Simulation summary

With r2SCAN+U, we obtain for K₂MgCrF₆ (No. 131) a total magnetic moment per formula unit of 4.0 Bohr magnetons.
Calculations on GaCrSe₃ (No. 62) with r2SCAN yield a net magnetisation of 0.00 μB per formula unit.